Computed values

When HgCsSb (space group P6_3/mmc, hexagonal) is calculated with optB86b-vdW, the net moment is 0.00 μB/formula unit.
When Ti2Zn2O5 (space group Pmn2_1, orthorhombic) is calculated with r2SCAN+U, the net moment is 0.00 μB/formula unit.
We ran AM05 on CrF3 (space group R-3c) (remark: other calculations of this phase find no net moment) and found that its net moment is 3.0 μB/formula unit.
We ran r2SCAN+rVV10 on NbGaPb2O6 (space group Cm, monoclinic) and found that its net moment is 0.00 μB/formula unit.
We ran PBEsol on KMnSb (space group P4/nmm) and found that its net moment is 0.00 μB/formula unit.
We ran HSE06 on Pd3Ni4Co (space group Cmmm, orthorhombic) (remark: another spin order may be lower) and found that its net moment is 6.97 μB/formula unit.
We ran BEEF-vdW on PtMnO4 (space group I4_1md, tetragonal) and found that its net moment is 0.00 μB/formula unit.
We ran r2SCAN+U on Hf3Fe4LuO12 (space group P1, triclinic) and found that its net moment is 0.00 μB/formula unit.
When lead aluminate (space group Ama2, orthorhombic) is calculated with r²SCAN, the net moment is 0.00 μB/formula unit.
When Au3Cu2K (space group P6/mmm, hexagonal) is calculated with r²SCAN, the net moment is 0.00 μB/formula unit.
We ran r²SCAN on YAgSi (space group P-6m2) and found that its net moment is 0.00 μB/formula unit.
When C4N4Te (space group P212121) is calculated with r2SCAN+rVV10, the net moment is 0.00 μB/formula unit.
When SnIn3O6 (space group R3, rhombohedral) is calculated with r²SCAN, the net moment is 0.00 μB/formula unit.
We ran r²SCAN on aluminum phosphide (space group I-43d, cubic) and found that its net moment is 0.00 μB/formula unit.
When Th3LaCN3 (space group Pm-3m, cubic) is calculated with HSEsol, the net moment is 0.00 μB/formula unit.
We ran PBE on Co3CaSi6 (space group Cmcm, orthorhombic) and found that its net moment is 0.00 μB/formula unit.
When Fe2ThSiC (space group Cmcm, orthorhombic) is calculated with r2SCAN+rVV10, the net moment is 0.00 μB/formula unit.
We ran r²SCAN on Li2ThC3N6 (space group R-3c, rhombohedral) and found that its net moment is 0.00 μB/formula unit.
When L10 FeNi (space group P4/mmm) is calculated with revPBE, the net moment is 3.32 μB/formula unit.
When Ir2Ni37O40 (space group P-1, triclinic) is calculated with r2SCAN+U, the net moment is 2.00 μB/formula unit.
We ran LDA on HFeO2 (space group P1) and found that its net moment is 0.00 μB/formula unit.
We ran r2SCAN+rVV10 on TbLiCl4 (space group I4_1/a, tetragonal) (remark: 4f moments left out) and found that its net moment is 0.00 μB/formula unit.
We ran revTPSS on Zr2Co (space group I4/mcm) and found that its net moment is 0.00 μB/formula unit.
When Ga2RhLa (space group Cmmm, orthorhombic) is calculated with r²SCAN, the net moment is 0.00 μB/formula unit.